3C-SiC, substitutional manganese on the silicon site | r2SCAN, against HSE06's band edges | donor energy level below the bottom of the conduction band: 0.68 eV | acceptor CTL w.r.t. VBM: 2.01 eV | trap depth of the deepest defect level, relative to the nearest band edge: 0.68 eV
WMoSe$_{4}$ (space group Cmm2), molybdenum interstitial | DFT-HSE06 | charge-state transition level (1+/0) referenced to the VBM: 1.22 eV | charge-state transition level (1+/0) under the CBM: 0.28 eV | charge-state transition level (0/1-) referenced to the VBM: 1.36 eV
TiVFe (space group Cmcm) | DFT-r2SCAN | plasma frequency ω$_{p}$: 4.01 eV | Fermi velocity v$_{F}$ (rms): 3.79 ×10⁵ m/s | ρ$_{0λ}$ product: 12.1 ×10⁻¹⁶ Ω m² | lowest free-carrier plasma energy: 2.94 eV | maximum plasma frequency: 4.46 eV | resistivity × MFP along the best axis: 9.95 ×10⁻¹⁶ Ω m²
Ce(IO3)4 (space group P42/n) | r2SCAN+rVV10 | density ρ: 5.48 g cm⁻³
ZnAlON (space group Pca2$_{1}$) | r2SCANh, of the electrons alone, at long wavelengths | birefringence δ: 0.018 | refractive index n: 1.984
CaZnOS (space group P6$_{3}$mc) | DFT-r2SCAN | frequency of the highest phonon mode: 620 cm-1 | average phonon wavenumber: 252 cm-1 | Debye temperature θ$_{D}$ from the average phonon frequency: 483 K | largest gap in the phonon spectrum: 61 cm-1 | zero-point vibrational energy (ZPVE): 46.8 meV/atom | constant-volume specific heat capacity at 298 K: 0.563 kJ/(kg K)
FeAuO (space group Cm) | DFT-r2SCAN | average Fe Bader charge: 1.38 e | average Au Bader charge: -0.16 e | average O Bader charge: -1.22 e
CsCu$_{2}$AtCl$_{2}$ (space group P2$_{1}$/m) | r2SCAN+rVV10 shifted to the HSE06 gap | principal refractive index at 589 nm (axis inclined 38° to c): 2.02 | index of refraction along b at a wavelength of 589 nm: 2.06 | n (λ = 589 nm, E at 17° to a): 2.16
InAl$_{3}$As$_{4}$ (space group P$\bar{4}$3m) | DFT-r2SCAN (remark: signs depend on the cell's orientation) | d$_{14}$: -1.2 pC/N
Rb$_{3}$Tl$_{3}$CoBr$_{8}$ (space group R$\bar{3}$m) | r2SCAN+U+rVV10 | magnetization: 0.061 T
rocksalt SrSe (space group Fm$\bar{3}$m), for T = 600 K | r2SCAN+rVV10 | phonon frequency at 50% of cumulative κ$_{lat}$ (grain size 100 nm): 85 cm-1 | phonon frequency at 90% of cumulative κ$_{lat}$ (grain size 100 nm): 133 cm-1
Hf2Ni3Ga5 (space group Cmc21) | DFT-r2SCAN | Ni–Ga nearest-neighbor distance: 2.36 Å | Hf–Ni nearest-neighbor distance: 2.62 Å